Calculated properties

When Ca1 Si2 Sr1 (Amm2, #38) is calculated with r2SCAN, the C11 is 112 GPa, the C12 is 28.4 GPa, the C13 is 24.7 GPa, the C22 is 96.2 GPa, the C23 is 31.8 GPa and the C33 is 80.2 GPa. When W2MoMn3B4 (Amm2) is calculated with r2SCAN, the enthalpy of formation is -0.42 eV per atom.